First-principles data

Crystal & Symmetry & Case & Method & Bulk modulus [GPa] & expt. \\
\hline
Ag1 Al8 Ir1 Pt4 & #10 & - & r2SCAN & 167 & - \\
SrHf(BO3)2 & R-3 & - & r2SCAN & 112 & - \\
Ge1 Mg2 P4 Sn1 & #82 & - & r2SCAN & 67 & - \\
As1 Fe1 Mn3 P3 & #6 & - & r2SCAN & 93 & - \\
C1 N3 Zr4 & #10 & - & PBEsol & 254 & - \\
Ag2 Cu1 Ga3 Y3 & #189 & - & PET-MAD-S 1.6 (machine-learned potential) & 80 & - \\
Ba1 F6 Si1 & #166 & - & r2SCAN & 62 & - \\
Ba1 Co1 Ga1 Mg2 & #123 & - & r2SCAN & 45 & - \\
C3 Sb1 Ti4 & #194 & - & r2SCAN & 187 & - \\
arsenopyrite-type RuSbTe & - & - & r2SCAN & 118 & - \\
Al5 Nb1 Ru6 & #65 & - & r2SCAN & 229 & - \\
Pd1 Y3 Zn2 & #164 & - & r2SCAN & 75 & - \\
Pd1 Ru3 Zr8 & #123 & at the lattice parameters of Ti₈Ru₃Pd & r2SCAN & 304 & - \\
ZnCO₃·5H₂O & #2 & - & r²SCAN+rVV10 & 30 & - \\
NiPdAg2O4 & P2/m & - & HSE06 & 134 & - \\
Ag1 Hg1 I5 Zn1 & #1 & - & PBEsol & 6 & - \\
Ta & Im-3m & - & RPBE & 189 & bulk modulus = 200 GPa (bcc) \\
Pd1 Ti3 Zn4 & #123 & - & r2SCAN & 125 & - \\
Ga12 W1 & #204 & - & SevenNet-l3i5 (machine-learned potential) & 55 & - \\
cubic NiP₂ & - & - & PBEsol & 166 & - \\
NaZn3GaTeSe4 & P212121 & - & r²SCAN+rVV10 & 49 & - \\
Au4 Ba1 Pt1 & #65 & - & HSE06 & 102 & - \\
As1 In1 Mg1 Se1 & #160 & - & r2SCAN & 53 & - \\
B1 In1 Ni2 Rh1 & #123 & - & r2SCAN & 193 & - \\
BaMn2(PO4)2 & R-3 & - & r²SCAN+U & 72 & - \\
Al1 Fe4 Y1 & #216 & - & r2SCAN & 81 & - \\
Ir1 Nb2 V3 & #194 & - & r2SCAN & 229 & - \\
LaIrC & P42/mmc & - & r2SCAN & 143 & - \\
BiSc(BO3)2 & R-3 & - & r²SCAN+rVV10 & 155 & - \\
Ti1 V1 & #11 & - & PBEsol & 144 & - \\
Nb7 Ta2 & #12 & - & r2SCAN & 181 & - \\
Co2 Ga2 Pd1 & #71 & - & r2SCAN & 146 & - \\